First-principles data

| Crystal | Symmetry | Method | Result |
|---|---|---|---|
| Mn2Ni | Immm | r²SCAN | volume of the conventional unit cell (6 atoms) 78.42 Å³ |
| TlOBr | Pmmn, orthorhombic | vdW-DF3-opt2 | volume of the conventional unit cell 139.5 Å³; number of atoms in the cell 6 |